formula; space group; theory; conventional cell volume [Å³]; number of formula units Z
InAu3Li6; P21/m, no. 11; r²SCAN; 321.4; 2